Calculated properties

crystal; method; remark; result
zircon-type HfSiO4(100)/rhombohedral CuInO2(01-12); r2SCAN+rVV10; -; "W_sep 1.45 J m-2; shortest interatomic distance across the interface 2.14 Å; interface dipole potential step ΔV 1.19 eV"
cubic Na2S(111)/cubic Na2Se(111), coincidence cell 2; r2SCAN+rVV10; -; "W_sep 0.327 J m-2; shortest interatomic distance across the interface 2.61 Å; interface dipole potential step ΔV -0.0796 eV"
Pa-3 PtP2(110) on P21/c SrBiO3(010); r2SCAN+rVV10; -; "W_sep 2.43 J m-2; shortest interatomic distance across the interface 1.53 Å; interface dipole potential step ΔV 0.665 eV"
rhombohedral GeTe(11-20)/chalcopyrite MgGeAs2(001); r2SCAN+rVV10; -; "W_sep 0.89 J m-2; shortest interatomic distance across the interface 2.48 Å; interface dipole potential step ΔV 0.00 eV"
I4/mmm BaO2(001) on F-43m InP(100); r2SCAN+rVV10; -; "W_sep 0.478 J m-2; shortest interatomic distance across the interface 2.43 Å; interface dipole potential step ΔV -0.985 eV"
P42/mnm TiO2(100) on P3121 Te(10-10); r2SCAN+rVV10; -; "W_sep 0.347 J m-2; shortest interatomic distance across the interface 3.06 Å; interface dipole potential step ΔV 0.585 eV"
Mo-terminated Mo3Si(001)–Sn(100) interface; r2SCAN+rVV10; -; "W_sep 2.66 J m-2; min(W_sep, 2γ_metal) 1.19 J m-2; wetting angle θ 0 °; equilibrium interfacial distance d_0 1.63 Å"
Fm-3m Al(100) on P63mc InN(10-10); r2SCAN+rVV10; this method failed a lab check: work of separation; W_sep 2.18 J m-2
rhombohedral Ni3Se2(10-11)/rhombohedral BaTiO3(11-20); r2SCAN+rVV10; this method failed a lab check: work of separation; W_sep 0.96 J m-2
N-terminated tungsten carbide-type TaN(0001)–Sn(100) interface; r2SCAN+rVV10; -; "W_sep 2.08 J m-2; min(W_sep, 2γ_metal) 1.19 J m-2; wetting angle θ 0 °; equilibrium interfacial distance d_0 1.96 Å"
monoclinic Ta2Se3(10-1)/orthorhombic BaTiO3(010); r2SCAN+rVV10; this method failed a lab check: work of separation; W_sep 0.669 J m-2
rhombohedral MoS2(0001)/cubic CsF(100); r2SCAN+rVV10; -; "W_sep 0.224 J m-2; shortest interatomic distance across the interface 3.62 Å; interface dipole potential step ΔV 0.317 eV"
Ca-terminated CaTiO3(010)–CuPd(110) interface; r2SCAN+rVV10; this method failed a lab check: a work of adhesion's change between two substrates; "W_sep 1.15 J m-2; min(W_sep, 2γ_metal) 1.15 J m-2; wetting angle θ 114 °"
orthorhombic Mo2C(010)/orthorhombic FeSe2(010); r2SCAN+rVV10; this method failed a lab check: work of separation; W_sep 2.62 J m-2
marcasite-type NiSb2(010)/cubic LaRu2(110); r2SCAN+rVV10; -; "W_sep 2.79 J m-2; shortest interatomic distance across the interface 2.59 Å; contact potential difference Φ(NiSb2) − Φ(LaRu2) 0.873 eV"
B-terminated YB2(0001)–Na(110) interface; r2SCAN+rVV10; -; "W_sep 2.27 J m-2; min(W_sep, 2γ_metal) 0.53 J m-2; wetting angle θ 0 °; equilibrium interfacial distance d_0 1.92 Å"
hexagonal AlB2(10-11)/hexagonal MoN(10-11); r2SCAN+rVV10; -; "W_sep 2.77 J m-2; shortest interatomic distance across the interface 1.53 Å; contact potential difference Φ(AlB2) − Φ(MoN) 0.555 eV"
cubic ScAl3(111)/tetragonal TeO2(101); r2SCAN+rVV10; this method failed a lab check: work of separation; W_sep 2.94 J m-2
cubic BeS(110)/tetragonal SnO2(101), coincidence cell 3; r2SCAN+rVV10; -; "W_sep 2.02 J m-2; shortest interatomic distance across the interface 1.51 Å; interface dipole potential step ΔV -0.117 eV"
Pb(111) on BaO(001) (rock salt structure); r2SCAN+rVV10; this method failed a lab check: a work of adhesion's change between two substrates; "W_sep 0.56 J m-2; min(W_sep, 2γ_metal) 0.56 J m-2; wetting angle θ 78 °"
orthorhombic SrGa2Te4(010)/trigonal MgBr2(0001); r2SCAN+rVV10; -; "W_sep 0.199 J m-2; shortest interatomic distance across the interface 3.45 Å; interface dipole potential step ΔV 0.348 eV"
Pm-3m VTc(110) on Imma Zn2SnO4(010) [spinel (110)]; r2SCAN+rVV10; this method failed a lab check: work of separation; W_sep 3.64 J m-2
cubic HfW2(111)/α-Ta(111); r2SCAN+rVV10; -; "W_sep 6.04 J m-2; shortest interatomic distance across the interface 2.64 Å; contact potential difference Φ(HfW2) − Φ(Ta) 1.14 eV"
trigonal CaSb2O6(11-20)/orthorhombic ScAlN2(100) [wurtzite (11-20)]; r2SCAN+rVV10; -; "W_sep 2.55 J m-2; shortest interatomic distance across the interface 1.76 Å; interface dipole potential step ΔV 0.282 eV"